Computed values

Cs5Rb3Te4 (space group Pm)
functional: WC
remark: doubtful: it includes the strain energy of another functional's geometry
energy of mixing from Cs2Te and Rb2Te in the Pnma structure: -0.681 meV/atom